Simulation summary

Calculations on rhombohedral Hf3Fe4Al (R-3m) with PBEsol yield a cell volume (hexagonal axes) of 336.1 Å³ and a number of atoms in the cell of 24. Calculations on orthorhombic cadmium hydroxyfluoride (P2_12_12_1) with HSE06+D3 yield a conventional cell volume (16 atoms) of 181.1 Å³. Calculations on tetragonal LaGeAl3 (I4mm) with r2SCAN+SOC yield a unit-cell volume of 207.1 Å³, a number of formula units Z of 2 and a volume per atom of 20.71 Å³. With SevenNet-l3i5 (machine-learned potential), we obtain for CoAgCu4 (Pm) a cell volume of 76.59 Å³, a number of formula units Z of 1 and a volume per atom of 12.77 Å³. Calculations on D022 titanium trialuminide with EAM (force field) (remark: doubtful: it relaxed to a cell whose proportions differ from the given one's by over 8%) yield a unit cell volume of 136.6 Å³, a number of atoms in the cell of 8 and a volume per atom of 17.08 Å³. Calculations on tetragonal PbInN (P4/nmm) with rev-vdW-DF2 yield a unit cell volume of 123.0 Å³, a number of atoms in the cell of 6 and a volume per atom of 20.50 Å³. Calculations on orthorhombic Ca4TiO5 (Cmcm) with r2SCAN+U yield a conventional cell volume (Z = 8) of 1039 Å³ and a volume per atom of 12.99 Å³. Calculations on monoclinic BaCdGeS4 (P2_1/m) with PBEsol yield a cell volume (Z = 2) of 340.3 Å³. Calculations on trigonal BaMg3Cd2Bi4 (P-3m1) with r2SCAN+rVV10 yield a unit cell volume (Z = 1) of 306.5 Å³. With r²SCAN, we obtain for tetragonal Sc4NiPd3 (P4/mmm) a unit-cell volume of 138.4 Å³ and a number of formula units Z of 1. With r2SCAN+rVV10, we obtain for WRuCu (I4mm) a unit cell volume of 81.47 Å³, a number of formula units Z of 2 and a volume per atom of 13.58 Å³. Calculations on hexagonal ScPtGe (P6_3mc) with r²SCAN yield a volume of the unit cell of 104.9 Å³, a number of atoms in the cell of 6 and a volume per atom of 17.48 Å³.